Calculated properties

cubic HfNaNbO6Sr (space group F-43m); SevenNet-0+D3(BJ) (machine-learned potential); cell volume 534.6 Å³; number of atoms in the cell 40; volume per atom 13.37 Å³
cubic MgPSr3 (space group Pm-3m); r²SCAN+rVV10; unit-cell volume (5 atoms) 205.2 Å³; volume per atom 41.05 Å³